Crystal  Space group  Functional  Result
Ge3SiO8  C2/m  GGA-PBE  cell volume 223.2 Å³; number of atoms in the cell 24
Ti2ZrMoO8  P422, No. 89  CHGNet 0.3.0 (machine-learned potential)  cell volume (12 atoms) 128.1 Å³; volume per atom 10.67 Å³
Rh2S3  R-3, No. 148  r²SCAN  cell volume (hexagonal axes) 521.1 Å³; number of atoms in the cell 30; volume per atom 17.37 Å³
ScMgB2N  R3m  r²SCAN  cell volume (hexagonal axes, 15 atoms) 155.7 Å³; volume per atom 10.38 Å³
MgAl2Ge2  P-3m1  SevenNet-0 (machine-learned potential)  cell volume 100.9 Å³; number of formula units Z 1
Al3V4Ti2  C2/m, No. 12  r²SCAN  cell volume 274.0 Å³; number of atoms in the cell 18
BeCsAsO4  Pna2_1, No. 33  r²SCAN  cell volume (Z = 4) 430.1 Å³
AlGaInP3  Cm, No. 8  GGA-PBE  cell volume 270.7 Å³; number of atoms in the cell 12; volume per atom 22.56 Å³
HfTaNb2Ge2  I4mm  r²SCAN  cell volume (12 atoms) 211.9 Å³
Na3NbS4  P-43m  r²SCAN  cell volume (Z = 1) 327.2 Å³
CoFe2Zr3  Cmmm, No. 65  r²SCAN  cell volume 196.7 Å³; number of atoms in the cell 12; volume per atom 16.39 Å³
Cd3S2Se  Cmc2_1, No. 36  Stillinger-Weber (force field)  cell volume 618.0 Å³; number of formula units Z 4
Mg3B2  R-3m, No. 166  r²SCAN+rVV10  cell volume (hexagonal axes, Z = 3) 216.9 Å³
CuLuO2  R-3m, No. 166  MS0  cell volume (hexagonal axes) 175.3 Å³; number of atoms in the cell 12
MoNb3Hf2N6  Amm2, No. 38  MACE-MPA-0 (machine-learned potential)  cell volume 266.0 Å³; number of atoms in the cell 24; volume per atom 11.08 Å³
Al5N3As2  C2, No. 5  GGA-PBEsol  cell volume 285.9 Å³; number of formula units Z 2; volume per atom 14.29 Å³